Computed values

According to DFT (r2SCAN), TiZrSi4 [Amm2, orthorhombic] has a C_abs/V of a small sphere in water (400–700 nm) of 9.4 μm²/μm³ and a C_abs/V of a small sphere in water (700–1350 nm) of 4.2 μm²/μm³. According to DFT (r2SCAN), AlZnGd [P63/mmc, hexagonal] has a C_abs/V of a small sphere in water (400–700 nm) of 17 μm²/μm³ and a C_abs/V of a small sphere in water (700–1350 nm) of 6.1 μm²/μm³. According to DFT (r2SCAN), CoSmGe2 [Cmcm, orthorhombic] has a C_abs/V of a small sphere in water (400–700 nm) of 15 μm²/μm³ and a C_abs/V of a small sphere in water (700–1350 nm) of 8.3 μm²/μm³. At the DFT (r2SCAN) level, IrRhNiNb [Pmmm, orthorhombic] shows a C_abs/V of a small sphere in water (400–700 nm) of 6.5 μm²/μm³ and a C_abs/V of a small sphere in water (700–1350 nm) of 2.2 μm²/μm³. At the DFT (r2SCAN) level, Ga2Cr3TaC2 [P3m1, trigonal] shows a C_abs/V of a small sphere in water (400–700 nm) of 12 μm²/μm³ and a C_abs/V of a small sphere in water (700–1350 nm) of 4.7 μm²/μm³. At the DFT (r2SCAN) level, AlZnY [P63/mmc, hexagonal] shows a C_abs/V of a small sphere in water (400–700 nm) of 19 μm²/μm³ and a C_abs/V of a small sphere in water (700–1350 nm) of 6.6 μm²/μm³. At the DFT (r2SCAN) level, Sr2Ag5Ga2 [P4/mmm] shows a C_abs/V of a small sphere in water (400–700 nm) of 23 μm²/μm³ and a C_abs/V of a small sphere in water (700–1350 nm) of 6.1 μm²/μm³. According to r2SCAN+rVV10, Y8BTe4Se3 [R-3m, rhombohedral] has a C_abs/V of a small sphere in water (400–700 nm) of 20 μm²/μm³ and a C_abs/V of a small sphere in water (700–1350 nm) of 12 μm²/μm³. According to DFT (r2SCAN), SnAg2Ca4 [R-3m, rhombohedral] has a C_abs/V of a small sphere in water (400–700 nm) of 34 μm²/μm³ and a C_abs/V of a small sphere in water (700–1350 nm) of 6.0 μm²/μm³. At the DFT (r2SCAN) level, InPd2Mg8 [C2/m, monoclinic] shows a C_abs/V of a small sphere in water (400–700 nm) of 11 μm²/μm³ and a C_abs/V of a small sphere in water (700–1350 nm) of 2.1 μm²/μm³. According to DFT (r2SCAN), Yb2O2Se (ytterbium oxyselenide) [P-3m1, trigonal] has a C_abs/V of a small sphere in water (400–700 nm) of 3.5 μm²/μm³ and a C_abs/V of a small sphere in water (700–1350 nm) of 12 μm²/μm³. At the DFT (r2SCAN) level, Be13Ca [Fm-3c, cubic] shows a C_abs/V of a small sphere in water (400–700 nm) of 16 μm²/μm³ and a C_abs/V of a small sphere in water (700–1350 nm) of 3.9 μm²/μm³. According to DFT (r2SCAN), CuRh5Y6 [Cmmm, orthorhombic] has a C_abs/V of a small sphere in water (400–700 nm) of 24 μm²/μm³ and a C_abs/V of a small sphere in water (700–1350 nm) of 6.2 μm²/μm³. At the DFT (r2SCAN) level, IrPt3Sb8 [R-3] shows a C_abs/V of a small sphere in water (400–700 nm) of 8.2 μm²/μm³ and a C_abs/V of a small sphere in water (700–1350 nm) of 2.6 μm²/μm³. At the DFT (r2SCAN) level, InZn11 [I41/amd, tetragonal] shows a C_abs/V of a small sphere in water (400–700 nm) of 5.0 μm²/μm³ and a C_abs/V of a small sphere in water (700–1350 nm) of 1.7 μm²/μm³. According to DFT (r2SCAN), Li2NiAl8 [P4/mmm] has a C_abs/V of a small sphere in water (400–700 nm) of 9.0 μm²/μm³ and a C_abs/V of a small sphere in water (700–1350 nm) of 2.8 μm²/μm³. At the DFT (r2SCAN) level, HfOs [Pm-3m] shows a C_abs/V of a small sphere in water (400–700 nm) of 6.3 μm²/μm³ and a C_abs/V of a small sphere in water (700–1350 nm) of 3.1 μm²/μm³. According to DFT (r2SCAN), La4PtGa3 [Pmm2] has a C_abs/V of a small sphere in water (400–700 nm) of 20 μm²/μm³ and a C_abs/V of a small sphere in water (700–1350 nm) of 5.7 μm²/μm³. According to DFT (r2SCAN), Pt6Ca2BP [Pmmn, orthorhombic] has a C_abs/V of a small sphere in water (400–700 nm) of 19 μm²/μm³ and a C_abs/V of a small sphere in water (700–1350 nm) of 5.7 μm²/μm³. According to DFT (r2SCAN), Ni2TaHf3 [Fmm2, orthorhombic] has a C_abs/V of a small sphere in water (400–700 nm) of 16 μm²/μm³ and a C_abs/V of a small sphere in water (700–1350 nm) of 3.8 μm²/μm³. At the DFT (r2SCAN) level, Ni3Fe [P4/mmm, tetragonal] shows a C_abs/V of a small sphere in water (400–700 nm) of 13 μm²/μm³ and a C_abs/V of a small sphere in water (700–1350 nm) of 4.1 μm²/μm³. At the DFT (r2SCAN) level, TcAcPO [P4/nmm, tetragonal] shows a C_abs/V of a small sphere in water (400–700 nm) of 13 μm²/μm³ and a C_abs/V of a small sphere in water (700–1350 nm) of 9.7 μm²/μm³. At the DFT (r2SCAN) level, TaHfCAs [P63mc, hexagonal] shows a C_abs/V of a small sphere in water (400–700 nm) of 15 μm²/μm³ and a C_abs/V of a small sphere in water (700–1350 nm) of 4.7 μm²/μm³. At the DFT (r2SCAN) level, PdCuGa [C2/m] shows a C_abs/V of a small sphere in water (400–700 nm) of 25 μm²/μm³ and a C_abs/V of a small sphere in water (700–1350 nm) of 4.8 μm²/μm³. According to DFT (r2SCAN), AuNiTa6 [Pm-3, cubic] has a C_abs/V of a small sphere in water (400–700 nm) of 11 μm²/μm³ and a C_abs/V of a small sphere in water (700–1350 nm) of 3.3 μm²/μm³. According to DFT (r2SCAN), Ga5InPd [P4/mmm, tetragonal] has a C_abs/V of a small sphere in water (400–700 nm) of 5.6 μm²/μm³ and a C_abs/V of a small sphere in water (700–1350 nm) of 1.3 μm²/μm³. According to DFT (r2SCAN), Sc2MgCrC [P4/mmm] has a C_abs/V of a small sphere in water (400–700 nm) of 17 μm²/μm³ and a C_abs/V of a small sphere in water (700–1350 nm) of 5.1 μm²/μm³. According to DFT (r2SCAN), Au2CuLa [C2/c, monoclinic] has a C_abs/V of a small sphere in water (400–700 nm) of 18 μm²/μm³ and a C_abs/V of a small sphere in water (700–1350 nm) of 6.8 μm²/μm³. According to DFT (r2SCAN), Ga6Au3Ca2 [P-62m, hexagonal] has a C_abs/V of a small sphere in water (400–700 nm) of 16 μm²/μm³ and a C_abs/V of a small sphere in water (700–1350 nm) of 3.8 μm²/μm³. At the DFT (r2SCAN) level, YbNi2Ge2 [I4/mmm] shows a C_abs/V of a small sphere in water (400–700 nm) of 24 μm²/μm³ and a C_abs/V of a small sphere in water (700–1350 nm) of 7.0 μm²/μm³. According to DFT (r2SCAN), Cu6Pd6La [Immm, orthorhombic] has a C_abs/V of a small sphere in water (400–700 nm) of 16 μm²/μm³ and a C_abs/V of a small sphere in water (700–1350 nm) of 5.5 μm²/μm³. According to DFT (r2SCAN), Al8Hf3Y [R3m, rhombohedral] has a C_abs/V of a small sphere in water (400–700 nm) of 11 μm²/μm³ and a C_abs/V of a small sphere in water (700–1350 nm) of 3.2 μm²/μm³.